First-principles data

crystal	symmetry	system	theory	remark	result
GeSb2Te4	R3m	+0.75% shear strain between [1-100] and [0001]	rVV10	-	lowest optical-branch frequency at the BZ center (negative for an imaginary mode) 31.50 cm^-1
InGaO₃ II	-	uniaxial [11-20] strain of -2.25%, laterally clamped	r2SCAN+D4	-	lowest optical-branch frequency at the BZ center (negative for an imaginary mode) 86.30 cm^-1; one-third of the trace of the high-frequency dielectric tensor 4.008; polarization-averaged long-wavelength refractive index 2.002
Ba2SSe	P4/mmm	on the lattice of Sr2SSe	GGA-PBEsol	-	lowest optical-branch frequency at the BZ center (negative for an imaginary mode) 35.32 cm^-1; one-third of the trace of the high-frequency dielectric tensor 6.035; polarization-averaged long-wavelength refractive index 2.457; birefringence n_∥ − n_⊥ relative to the optic axis -0.005
Ge₄S₂SeTe	Cm	under 1.5 GPa	MACE-MPA-0 (machine-learned potential)	-	lowest optical-branch frequency at the BZ center (negative for an imaginary mode) 61.28 cm^-1
Cs₂NaScH₆	Fm-3m	-	DFT-LDA	-	lowest optical-branch frequency at the BZ center (negative for an imaginary mode) 74.15 cm^-1; one-third of the trace of the high-frequency dielectric tensor 4.014; polarization-averaged long-wavelength refractive index 2.003; birefringence n_∥ − n_⊥ relative to the optic axis 0.000
SnBr₃	C2/m	-	rVV10	-	lowest optical-branch frequency at the BZ center (negative for an imaginary mode) 21.28 cm^-1
ScTe	P6₃/mmc	(0001) biaxial strain, ε = -0.8%	r²SCAN	-	lowest optical-branch frequency at the BZ center (negative for an imaginary mode) 75.19 cm^-1
MgWCl6	R-3	-	GGA-PBEsol	-	lowest optical-branch frequency at the BZ center (negative for an imaginary mode) 99.65 cm^-1
LaLuNb₂O₈	Cm	-	r²SCAN	-	lowest optical-branch frequency at the BZ center (negative for an imaginary mode) 53.99 cm^-1; one-third of the trace of the high-frequency dielectric tensor 4.838; polarization-averaged long-wavelength refractive index 2.200
Ga₂CS	I-42d	-	GGA-PBEsol	-	lowest optical-branch frequency at the BZ center (negative for an imaginary mode) 112.2 cm^-1; one-third of the trace of the high-frequency dielectric tensor 7.992; polarization-averaged long-wavelength refractive index 2.827; birefringence n_∥ − n_⊥ relative to the optic axis -0.104
antiperovskite La3InO	Pm-3m	at 0.5 GPa	GGA-PBEsol	-	lowest optical-branch frequency at the BZ center (negative for an imaginary mode) 89.39 cm^-1
ScHfZr₂	Cmmm	-	PET-MAD-S 1.6 (machine-learned potential)	-	lowest optical-branch frequency at the BZ center (negative for an imaginary mode) 68.77 cm^-1
InAlPSb	R3m	-	GGA-PBEsol	-	lowest optical-branch frequency at the BZ center (negative for an imaginary mode) 49.71 cm^-1
wolframite-type GaTaO₄	-	(001) biaxial strain, ε = +1.2%	HSE	-	lowest optical-branch frequency at the BZ center (negative for an imaginary mode) 114.1 cm^-1
Ga₅AlP₂Sb₄	C2	-	PET-MAD-S 1.6 (machine-learned potential)	-	lowest optical-branch frequency at the BZ center (negative for an imaginary mode) 64.86 cm^-1
K₂NaLiZn₂Te₄	C222	-	r²SCAN	-	lowest optical-branch frequency at the BZ center (negative for an imaginary mode) 55.19 cm^-1; one-third of the trace of the high-frequency dielectric tensor 5.534; polarization-averaged long-wavelength refractive index 2.352
TiCo2Al2	I4/mmm	at 4 GPa	HSE	doubtful: it relaxed to a cell whose proportions differ from the given one's by over 8%	lowest optical-branch frequency at the BZ center (negative for an imaginary mode) 174.0 cm^-1
YSc₂Rh₃	P4/mmm	-	PET-OMAD-S (machine-learned potential)	-	lowest optical-branch frequency at the BZ center (negative for an imaginary mode) 80.40 cm^-1
MgZn2Se3	I-4m2	-	SevenNet-l3i5 (machine-learned potential)	-	lowest optical-branch frequency at the BZ center (negative for an imaginary mode) 58.23 cm^-1
TiVMoCo	F-43m	-	SG4	-	lowest optical-branch frequency at the BZ center (negative for an imaginary mode) 222.4 cm^-1
ZrPtPdZn	Imm2	-	PET-OMat-S (machine-learned potential)	-	lowest optical-branch frequency at the BZ center (negative for an imaginary mode) 71.27 cm^-1
Ag₂SnSe₃	Imm2	-	rev-vdW-DF2	-	lowest optical-branch frequency at the BZ center (negative for an imaginary mode) 29.66 cm^-1
3R-GaSe	-	+1.6% uniaxial strain parallel to [11-20]	HSE06+D3	-	lowest optical-branch frequency at the BZ center (negative for an imaginary mode) 58.15 cm^-1
YSc₂In₃Te₆	C2/m	-	GGA-PBEsol	-	lowest optical-branch frequency at the BZ center (negative for an imaginary mode) 48.35 cm^-1